Simulation summary

1. Tl3CaCdTa3O14 (space group C2/c): DFT-PBEsol magnetic moment 0.00 μB/formula unit
2. Hf9N8Te8 (space group Pm): DFT-r2SCAN magnetic moment 0.00 μB/formula unit
3. trigonal C2 Ca2 F2 K1 Na1 O6 (space group P3̄m1, No. 164): DFT-HSE06 magnetic moment 0.00 μB/formula unit
4. tetragonal sodium cobalt fluoride Na₂CoF₆ (space group P4₂/mnm, No. 136): r²SCAN+U magnetic moment 0.00 μB/formula unit
5. orthorhombic Mn-Ga-Al compound Mn₄Ga₃Al (space group Pmmm, No. 47): RPBE (remark: another spin order may be lower) magnetic moment 10.48 μB/formula unit
6. orthorhombic Fe-Al compound Fe₅Al₆ (space group Immm, No. 71): DFT-r2SCAN magnetic moment 0.00 μB/formula unit
7. monoclinic MnPS₃ (manganese phosphorus trisulfide) (space group C2/m, No. 12): rVV10 (remark: in its own antiferromagnetic order) magnetic moment 0.00 μB/formula unit
8. ScNbFeAl3 (space group R-3m): DFT-r2SCAN magnetic moment 2.12 μB/formula unit
9. rhombohedral zinc gallium oxide Zn₂Ga₂O₅ (space group R3m, No. 160): DFT-r2SCAN magnetic moment 0.00 μB/formula unit
10. rhombohedral uranium hafnium nitride UHfN₂ (space group R3̄m, No. 166): DFT-r2SCAN magnetic moment 2.1 μB/formula unit
11. tetragonal Ti-Ag-Co-Al compound TiAgCoAl (space group P4mm, No. 99): DFT (LDA) magnetic moment 0.00 μB/formula unit
12. KFeZr2F11 (space group C2/m): PBE+U (remark: another spin order may be lower) magnetic moment 4.00 μB/formula unit
13. monoclinic titanium tin oxide Ti₉SnO₂₀ (space group C2/m, No. 12): DFT-HSE06 magnetic moment 0.00 μB/formula unit
14. L12 FePd₃: WC magnetic moment 4.34 μB/formula unit
15. HfV3O9 (space group Ama2): r²SCAN+U (remark: the magnetic order is undecided) magnetic moment 1.00 μB/formula unit
16. Rh4NiFe5 (space group P3m1): DFT-r2SCAN (remark: another spin order may be lower) magnetic moment 16.67 μB/formula unit
17. orthorhombic KBePO₄ (potassium beryllium phosphate) (space group Pna2₁, No. 33): r²SCAN+rVV10 magnetic moment 0.00 μB/formula unit
18. scheelite-type yttrium chromate(V): r²SCAN+U magnetic moment 0.00 μB/formula unit
19. monoclinic yttrium rhodium sulfide Y₆Rh₂S (space group P2₁/c, No. 14): DFT-r2SCAN magnetic moment 1.04 μB/formula unit
20. rhombohedral As1 Co2 Ga2 Ge1 (space group R3m, No. 160): DFT-r2SCAN magnetic moment 0.00 μB/formula unit
21. rhombohedral Al1 B6 Cr3 O15 (space group R3, No. 146): PBE+U (remark: another spin order may be lower) magnetic moment 3.0 μB/formula unit
22. monoclinic lanthanum manganese molybdenum oxide La₂MnMoO₆ (space group P2₁/c, No. 14): r²SCAN+U (remark: the magnetic order is undecided) magnetic moment 3.0 μB/formula unit
23. rhombohedral cesium radium tantalum oxide CsRa₃TaO₆ (space group R3̄c, No. 167): DFT-r2SCAN magnetic moment 0.00 μB/formula unit
24. monoclinic iron(III) niobate (space group P2/c, No. 13): r²SCAN+rVV10 magnetic moment 0.00 μB/formula unit
25. cubic Fe-Mn compound FeMn (space group Pm3̄m, No. 221): WC (remark: other calculations of this phase find no net moment) magnetic moment 3.24 μB/formula unit
26. tetragonal Mn-Fe-Pt-Ni compound MnFe₂PtNi₂ (space group P4mm, No. 99): PBEsol+SOC (remark: doubtful) magnetic moment 0.00 μB/formula unit
27. rhombohedral Ca-Rh-In compound Ca₂Rh₃In (space group R3̄m, No. 166): DFT-r2SCAN magnetic moment 0.00 μB/formula unit
28. orthorhombic chromium cobalt boride CrCoB₃ (space group Cmcm, No. 63): DFT-r2SCAN magnetic moment 0.00 μB/formula unit
29. monoclinic S3 Se1 Ti1 V1 (space group Cm, No. 8): r²SCAN+rVV10 (remark: another spin order may be lower) magnetic moment 1.10 μB/formula unit
30. cubic Ru-Cu compound RuCu₂ (space group Fm3̄m, No. 225): DFT-PBEsol (remark: another spin order may be lower) magnetic moment 1.75 μB/formula unit
31. VPd6Ga (space group P4/mmm): DFT-r2SCAN magnetic moment 0.00 μB/formula unit
32. ThCr2Si2-type LaCo2P2 (space group I4/mmm): DFT-PBEsol (remark: other calculations of this phase find no net moment) magnetic moment 0.92 μB/formula unit